KCaI3 (Cmcm)
functional: PET-OMat-S+D3(BJ) (machine-learned potential)
unit cell volume: 780.8 Å³
number of atoms in the cell: 20
volume per atom: 39.04 Å³

B2 ScIr
functional: PET-MAD (a learned potential that was trained on r²SCAN), at its own relaxed structure and not DFT's
unit cell volume (Z = 1): 33.18 Å³
volume per atom: 16.59 Å³

HgSnBi2 (#123)
functional: r²SCAN+rVV10
unit cell volume: 123.7 Å³
number of formula units Z: 1

PtAu2AgIn2 (#160)
functional: HSE06 hybrid DFT
unit cell volume (hexagonal axes, 18 atoms): 385.7 Å³

Hf3CP (Cmcm)
functional: PET-OMAD-S (machine-learned potential)
unit cell volume: 311.3 Å³
number of formula units Z: 4
volume per atom: 15.57 Å³

Zn5Se4Te (I-4m2)
functional: r2SCAN meta-GGA
unit cell volume: 476.8 Å³
number of formula units Z: 2

In6GaAlSb8 (#160)
functional: r2SCAN meta-GGA
unit cell volume (hexagonal axes, 48 atoms): 1617 Å³

Ba4Pd2CuAuP4 (Imm2)
functional: DFT (PBEsol)
unit cell volume (Z = 2): 565.8 Å³

YMnFeAl2C (#47)
functional: HSE06 hybrid DFT
remark: doubtful
unit cell volume (6 atoms): 90.17 Å³
volume per atom: 15.03 Å³

NiAuAs2 (#164)
functional: r2SCAN meta-GGA
unit cell volume: 68.04 Å³
number of atoms in the cell: 4

Li2O (#225)
functional: HSE06+D3
unit cell volume (12 atoms): 88.56 Å³

WO3 (Pnma)
functional: r2SCAN meta-GGA
unit cell volume (Z = 4): 208.8 Å³